Simulation summary

An Y substitutional on Sb in orthorhombic antimony selenide (Wyckoff 4c, x = 0.03, y = 0.25, z = 0.17, in the chemical potential limit that most favors the defect) was studied in r2SCAN+rVV10 with HSE06 band edges (remark: further charges may be stable), where its formation energy (charge +2, Fermi level at VBM) equals -0.26 eV, its formation energy (charge +1, Fermi level at VBM) equals 0.25 eV and its formation energy (charge 0, Fermi level at VBM) equals 0.22 eV.